DFT results

According to r2SCAN shifted to the HSE06 gap, calcium yttrium fluoride (CaY₂F₈) [Fmm2, No. 42] has a direct absorption onset at α = 1 μm⁻¹ of 9.71 eV, a computed offset of the absorption onset above the band gap of 0.21 eV, a direct absorption onset at α = 10 μm⁻¹ of 10.19 eV, a direct contribution to the absorption coefficient at 589 nm of 0.00 per μm and a limiting efficiency of a 0.5-micrometre-thick solar cell based on the direct absorption spectrum of 0.0 %.

At the r2SCAN+U shifted to the HSE06 gap level, silver nickel iron fluoride (AgNiFeF₆) [P3̄1c, No. 163] shows a direct absorption onset at α = 1 μm⁻¹ of 3.27 eV, a computed offset of the absorption onset above the band gap of 0.05 eV, a direct absorption onset at α = 10 μm⁻¹ of 3.33 eV, a direct contribution to the absorption coefficient at 589 nm of 0.00 per μm and a limiting efficiency of a 0.5-micrometre-thick solar cell based on the direct absorption spectrum of 1.7 %.

According to r2SCAN shifted to the HSE06 gap, sodium platinum rhodium oxide (Na₃PtRh₃O₈) [R3̄m, No. 166] has a direct absorption onset at α = 1 μm⁻¹ of 3.20 eV, a computed offset of the absorption onset above the band gap of 0.05 eV, a direct absorption onset at α = 10 μm⁻¹ of 3.72 eV, a direct contribution to the absorption coefficient at 589 nm of 0.00 per μm and a limiting efficiency of a 0.5-micrometre-thick solar cell based on the direct absorption spectrum of 2.6 %.

According to r2SCAN shifted to the HSE06 gap, K₃NaO₇P₂ [C222₁, No. 20] has a direct absorption onset at α = 1 μm⁻¹ of 7.66 eV, a computed offset of the absorption onset above the band gap of 1.24 eV, a direct absorption onset at α = 10 μm⁻¹ of 8.39 eV, a direct contribution to the absorption coefficient at 589 nm of 0.00 per μm and a limiting efficiency of a 0.5-micrometre-thick solar cell based on the direct absorption spectrum of 0.0 %.

According to r2SCAN shifted to the HSE06 gap, strontium silver fluoride (Sr₂AgF₆) [P1̄, No. 2] has a direct absorption onset at α = 1 μm⁻¹ of 3.28 eV, a computed offset of the absorption onset above the band gap of 0.35 eV, a direct absorption onset at α = 10 μm⁻¹ of 4.87 eV, a direct contribution to the absorption coefficient at 589 nm of 0.00 per μm and a limiting efficiency of a 0.5-micrometre-thick solar cell based on the direct absorption spectrum of 1.4 %.

At the r2SCAN shifted to the HSE06 gap level, AlHKP [P6₃mc, No. 186] shows a direct absorption onset at α = 1 μm⁻¹ of 3.70 eV, a computed offset of the absorption onset above the band gap of 0.60 eV, a direct absorption onset at α = 10 μm⁻¹ of 4.25 eV, a direct contribution to the absorption coefficient at 589 nm of 0.00 per μm and a limiting efficiency of a 0.5-micrometre-thick solar cell based on the direct absorption spectrum of 0.4 %.

At the r2SCAN shifted to the HSE06 gap level, CsO₇SbZn₄ [P6₃mc, No. 186] shows a direct absorption onset at α = 1 μm⁻¹ of 2.79 eV, a computed offset of the absorption onset above the band gap of 0.04 eV, a direct absorption onset at α = 10 μm⁻¹ of 3.77 eV, a direct contribution to the absorption coefficient at 589 nm of 0.00 per μm and a limiting efficiency of a 0.5-micrometre-thick solar cell based on the direct absorption spectrum of 7.1 %.

At the r2SCAN+rVV10 shifted to the HSE06 gap level, C₃H₉AlO₉ [R3̄, No. 148] shows a direct absorption onset at α = 1 μm⁻¹ of 7.16 eV, a computed offset of the absorption onset above the band gap of 0.10 eV, a direct absorption onset at α = 10 μm⁻¹ of 7.57 eV, a direct contribution to the absorption coefficient at 589 nm of 0.00 per μm and a limiting efficiency of a 0.5-micrometre-thick solar cell based on the direct absorption spectrum of 0.0 %.

At the r2SCAN shifted to the HSE06 gap level, LaTiNbO6 [C2] shows a direct absorption onset at α = 1 μm⁻¹ of 5.10 eV, a computed offset of the absorption onset above the band gap of 0.18 eV, a direct absorption onset at α = 10 μm⁻¹ of 5.21 eV, a direct contribution to the absorption coefficient at 589 nm of 0.00 per μm and a limiting efficiency of a 0.5-micrometre-thick solar cell based on the direct absorption spectrum of 0.0 %.

According to r2SCAN shifted to the HSE06 gap, NaSi2N3 [Cmc21] has a direct absorption onset at α = 1 μm⁻¹ of 6.54 eV, a computed offset of the absorption onset above the band gap of 0.78 eV, a direct absorption onset at α = 10 μm⁻¹ of 6.90 eV, a direct contribution to the absorption coefficient at 589 nm of 0.00 per μm and a limiting efficiency of a 0.5-micrometre-thick solar cell based on the direct absorption spectrum of 0.0 %.

At the r2SCAN shifted to the HSE06 gap level, AgTeO3 [P21/c] shows a direct absorption onset at α = 1 μm⁻¹ of 3.39 eV, a computed offset of the absorption onset above the band gap of 0.05 eV, a direct absorption onset at α = 10 μm⁻¹ of 3.51 eV, a direct contribution to the absorption coefficient at 589 nm of 0.00 per μm and a limiting efficiency of a 0.5-micrometre-thick solar cell based on the direct absorption spectrum of 1.7 %.

At the r2SCAN shifted to the HSE06 gap level, Ge₂Na₄PbS₆ [C2, No. 5] shows a direct absorption onset at α = 1 μm⁻¹ of 2.89 eV, a computed offset of the absorption onset above the band gap of 0.09 eV, a direct absorption onset at α = 10 μm⁻¹ of 3.49 eV, a direct contribution to the absorption coefficient at 589 nm of 0.00 per μm and a limiting efficiency of a 0.5-micrometre-thick solar cell based on the direct absorption spectrum of 5.6 %.